Computed values

formula	symmetry	case	theory	remark	result
scandium indium aluminum nitride Sc₃In₂Al₂N₇	R3̄m	(0001) in-plane biaxial strain of +1%	hybrid DFT (HSE06)	-	lowest q = 0 optical phonon frequency ν_opt (minus sign if imaginary) 75.74 cm-1
Ga3Cu3SiSe8	P-4, tetragonal	samarium on the copper site, 1a site, fractional coordinates 0, 0, 0, growth limit where the defect forms most readily	r2SCAN with HSE06 band edges	further charges may be stable	formation energy (charge +2, Fermi level at VBM) 0.87 eV; formation energy (charge +1, Fermi level at VBM) 2.48 eV; formation energy (charge 0, Fermi level at VBM) 4.00 eV
potassium cobalt oxide K₆Co₂O₅	P4₂/mnm	(110) slab, CoO₂ termination above 4 K, from the bulk band edges	hybrid DFT (HSE06)	-	surface electron affinity 0.30 eV
BaGaBi	P3m1	-	r2SCAN+rVV10 shifted to the HSE06 gap	-	calculated absorption edge offset above E_g 0.32 eV; direct absorption edge (α = 10 μm⁻¹) 0.74 eV; α at 589 nm (direct transitions only) 54 per μm; ideal PCE at 0.5 μm absorber thickness (direct transitions only) 8.8 %
PuFe₂GeC	Cmcm	-	DFT (r2SCAN)	-	magnetic moment 0.00 Bohr magnetons per atom
glassy 37.4La₂O₃–47.3HfO₂–15.3Al₂O₃ (mol%)	-	-	r2SCAN+rVV10	a learned potential made the glass	gravimetric density 6.723 g cm⁻³; Young's modulus 97.464 GPa; average coordination number of the cations 6.150; average nearest-neighbor bond length 2.280 angstrom; energy of formation ΔE_f -3.657 eV atom⁻¹
intermetallic Ca₂Pt₂Ag	C2/c	-	DFT (r2SCAN)	-	DOS(E_F) (with SOC) 0.32 per eV per atom
YCuBC	P4/nmm	-	DFT (r2SCAN)	-	heat of formation -0.44 eV atom⁻¹